| crystal | space group | system | method | bulk modulus B [GPa] |
|---|---|---|---|---|
| orthorhombic cobalt monogermanide | Pnma | non-spin-polarized | r2SCAN meta-GGA | 170 |